YScO3 [R-3c] by MACE-MPA-0 (machine-learned potential) -> volume of the conventional unit cell (hexagonal axes) 436.5 Å³, number of atoms in the cell 30
AuPdZr [P4/mmm] by r²SCAN+rVV10 -> volume of the unit cell 106.3 Å³, number of atoms in the cell 6